{"formula": "ZnAl4As4S", "sg": "R3m, #160", "xc": "HSE06", "volume of the unit cell (hexagonal axes) [Å³]": 672.4, "number of atoms in the cell": 30}
{"formula": "Hg2OS", "sg": "Cm, #8", "xc": "PBEsol", "conventional cell volume (16 atoms) [Å³]": 321.8}
{"formula": "Ir8As8Te3Se5", "sg": "R3, #146", "xc": "r2SCAN+rVV10", "unit cell volume (hexagonal axes) [Å³]": 1327, "number of formula units Z": 3}
{"formula": "TlInPb2I6", "sg": "Amm2, #38", "xc": "PET-OMAD-S (machine-learned potential)", "unit cell volume (Z = 2) [Å³]": 786.9, "volume per atom [Å³]": 39.34}
{"formula": "EuFe2As2", "sg": "I4/mmm", "xc": "PET-OMat-S (machine-learned potential)", "volume of the unit cell (10 atoms) [Å³]": 171.2, "volume per atom [Å³]": 17.12}
{"formula": "strontium hafnium sulfide (SrHfS3)", "sg": "C2/m, #12", "xc": "r2SCAN", "volume of the conventional unit cell (20 atoms) [Å³]": 487.8}
{"formula": "NaAu4Cd2", "sg": "I4/mmm, #139", "xc": "r2SCAN", "cell volume [Å³]": 279.4, "number of formula units Z": 2, "volume per atom [Å³]": 19.96}
{"formula": "Sc2InGaO6", "sg": "R3, #146", "xc": "PBE", "unit-cell volume (hexagonal axes) [Å³]": 352.7, "number of formula units Z": 3}